First-principles data

Crystal; Symmetry; Method; Remark; Result
tetragonal Nb-Al compound Nb2Al; P4_2/mnm; r2SCAN meta-GGA; -; total spin moment per formula unit 0.00 μB
orthorhombic Cs4CoO2I; Immm; r2SCAN meta-GGA; -; magnetic moment per formula unit 0.00 μB
orthorhombic Cu2GeTe2S; Imm2; r2SCAN meta-GGA; -; net magnetisation per formula unit 0.00 μB
trigonal Hf2N2S; P-3m1; r2SCAN+rVV10; -; total spin moment 0.00 μB/formula unit
Cu2MgBr4; I-42m; HSE06 hybrid DFT; -; total magnetic moment 0.00 μB per formula unit
monoclinic Y5ZrN6 (yttrium zirconium nitride); C2/m; r2SCAN meta-GGA; -; net magnetisation per formula unit 0.00 μB
CoRuBr6; C2/m; vdW-DF2; another spin order may be lower; total magnetic moment 2.92 μB/formula unit
tetragonal Co-Pd-Pt-Au compound CoPdPtAu; P4mm; r2SCAN meta-GGA; -; total spin moment 0.00 μB/formula unit
tetragonal Ca2CuFeO3Se; P4/nmm; HSE03; other calculations of this phase find no net moment; magnetic moment 5.00 μB per formula unit
hexagonal Fe4C2AsSe; P-6m2; DFT (PBEsol); another spin order may be lower; net moment 3.50 μB/formula unit
hexagonal NF3; P6_3mc; r2SCAN meta-GGA; -; magnetic moment 0.00 μB per formula unit
trigonal BaZnAs2O5; P3_221; r2SCAN meta-GGA; -; net magnetic moment 0.00 μB/formula unit
trigonal Cu-Al-Ni compound Cu3AlNi2; P3m1; r2SCAN meta-GGA; "doubtful; another spin order may be lower"; total spin moment per formula unit 0.67 μB
Li2MgSi; P-43m; r2SCAN+rVV10; -; total magnetic moment per formula unit 0.00 μB
rhombohedral Ti5N4 (titanium nitride); R-3m; r2SCAN meta-GGA; the magnetic order is undecided; magnetic moment per formula unit 0.00 μB
monoclinic LuYGaSbO7; C2/c; r2SCAN meta-GGA; -; total magnetic moment 0.00 μB/formula unit
ScZr3BN3; Pm-3m; r2SCAN meta-GGA; -; net magnetisation per formula unit 0.00 μB
Ba4Zn; Pm-3m; r2SCAN meta-GGA; -; total magnetic moment 0.5 μB per formula unit
cubic Ga-Fe compound GaFe; Pm-3m; LDA+SOC; -; magnetic moment 0.63 μB/formula unit
monoclinic NbMoSe4 (niobium molybdenum selenide); Pm; r2SCAN+rVV10; -; total magnetic moment per formula unit 0.00 μB
tetragonal Sc-Ru-Zn compound Sc4RuZn; P4/mmm; r2SCAN meta-GGA; -; net magnetic moment 0.00 μB per formula unit
monoclinic GaSe (gallium selenide); C2; vdW-DF-cx; -; total magnetic moment per formula unit 0.00 μB
tetragonal Eu2CuO4 (europium copper oxide); I4/mmm; DFT (PBE); other calculations of this phase find no net moment; net magnetic moment 11.9 μB/formula unit
tetragonal W-Co-Ni compound W2CoNi; P4/mmm; DFT (PBE); not the ground state; magnetic moment 0.68 μB/formula unit